Computed values

ZrCuGe(001) surface [#62] (3.7 Å film) was studied in PBEsol, where its E<sub>surf</sub> equals 2.03 J/m2. Within rVV10, a neutral tin-site vacancy (VSn) (site 2 of 6) in CdSn<sub>6</sub>ZnO<sub>8</sub> [#6] (32-atom cell, from the pure elements) is found to have a formation energy of 2.05 eV. Within r2SCAN, Y<sub>5</sub>ScZn<sub>6</sub> [#65] is found to have an interband imaginary permittivity ε″ at 0.5 eV of 16, an interband imaginary permittivity ε″ at 0.75 eV of 8.4, an interband imaginary permittivity ε″ at 1 eV of 11, an interband imaginary permittivity ε″ at 1.25 eV of 18, an interband imaginary permittivity ε″ at 1.5 eV of 20 and an interband imaginary permittivity ε″ at 2 eV of 17. Within r²SCAN+rVV10 shifted to the HSE06 gap, Li4Y3NpTe8 [R-3m] is found to have an index of refraction at 589 nm for light polarized perpendicular to the c-axis of 3.29 and a refractive index at 589 nm for light polarized along c of 2.93. Within r2SCAN, AgAsOS [P21] is found to have a slope of E<sub>g</sub> versus pressure of -184 meV/GPa, a theoretical V(dE_g/dV) of 2.93 eV and a bulk modulus of 15.9 GPa. Within r2SCAN, MgSc<sub>2</sub>TaN<sub>4</sub> [#10] is found to have a R(450 nm) of 25 %, a R(550 nm) of 12 %, a R(633 nm) of 12 % and a R(650 nm) of 20 %. Within HSE06, NbSiSb(100) surface [#129] (7.3 Å film) (remark: doubtful: it includes the strain energy of another functional's geometry) is found to have an E<sub>surf</sub> of 1.82 J/m2. Within r2SCAN, Y<sub>2</sub>NiIr [#11] is found to have a magnetic moment per atom of 0.00 μB per atom.